First-principles data

## ZnCd2Te3 (Cc)
hybrid DFT (HSE06) results
shortest interatomic distance d_min: 2.668 Å

## Al6NiCo5 (P2/m)
DFT (r2SCAN) results
shortest interatomic distance d_min: 2.438 Å

## Sn2Au (C2/c)
DFT (r2SCAN) results
shortest interatomic distance d_min: 2.790 Å